Task: estimate the r2SCAN result for the CoMoSi (013) surface (Pnma).
Answer: work function 4.54 eV

Task: estimate the r2SCAN+rVV10 with HSE06 band edges result for Mo_i in ordered W0.5Mo0.5S2 (P-3m1) (at the defect's most favorable μ limit).
Answer: formation energy with Fermi level at valence band top (charge +1) 3.64 eV, formation energy with Fermi level at valence band top (charge 0) 4.76 eV and formation energy with Fermi level at valence band top (charge -1) 6.13 eV

Task: estimate the r2SCAN+rVV10 result for AlSb (P4_2/mnm).
Answer: calculated least direct gap 1.23 eV and calculated band gap with spin-orbit coupling 0.87 eV
Experimentally, AlSb (zincblende, F-43m) has a smallest direct gap of 2.2 eV (300 K) and a band gap of 1.6 eV (0 K).

Q: What does HSE06 give for Li4Ag (I4/m)?
A: The density of states within about 0.4 eV of the Fermi level is 0.324 states/eV per atom.

Q: What does r2SCAN give for Zr2CuAl5 (Pbam)?
A: The interband ε2 (0.5 eV) is 39, the interband ε2 (0.75 eV) is 21, the interband ε2 (1 eV) is 16, the interband ε2 (1.25 eV) is 17, the interband ε2 (1.5 eV) is 18 and the interband ε2 (2 eV) is 19.

Task: estimate the r2SCAN result for NiLaAsN (P4/nmm).
Answer: quadrupole coupling size (Ni) 3.00 MHz, highest NQR line (Ni) 1.50 MHz, field gradient Vzz (As) 15.8 ×10²¹ V/m², field gradient's asymmetry (As) 0.00, quadrupole coupling size (As) 119 MHz and highest NQR line (As) 59.6 MHz

Q: What does r2SCAN+rVV10 give for Cu2CePbCl8 (P-1)?
A: The formation energy is -1.52 eV/atom.

Task: estimate the PBEsol result for IrZrLiSi (F-43m).
Answer: lowest optical phonon at the zone centre (negative if imaginary) 193.0 cm⁻¹, mean electronic relative permittivity 16.55, long-wavelength refractive index (mean over directions) 4.069 and birefringence (extraordinary less ordinary index) 0.000

Q: What does r2SCAN give for InPd6Nb (P4/mmm)?
A: The colour CIELAB (L*) is 85, the colour CIELAB (a*) is -3 and the colour CIELAB (C*) is 4.

Task: estimate the r2SCAN result for FeZr4Si (P4/mcc).
Answer: field gradient Vzz (Zr) 5.39 ×10²¹ V/m², field gradient's asymmetry (Zr) 0.83, quadrupole coupling size (Zr) 23.0 MHz, highest NQR line (Zr) 6.25 MHz, field gradient Vzz (Fe) -3.72 ×10²¹ V/m² and field gradient's asymmetry (Fe) 0.00

Q: What does LDA give for KAsS2 (P-3m1)?
A: The volume is 21.7 Å³/atom.

Q: What does r2SCAN+rVV10 with HSE06 band edges give for Se vacancy in CdInPSe (R3m) (in the growth that favours it most)?
A: The formation energy with Fermi level at valence band top (charge +2) is 0.15 eV, the formation energy with Fermi level at valence band top (charge +1) is 1.12 eV, the formation energy with Fermi level at valence band top (charge 0) is 1.38 eV, the formation energy with Fermi level at valence band top (charge -1) is 3.08 eV and the formation energy with Fermi level at valence band top (charge -2) is 4.87 eV.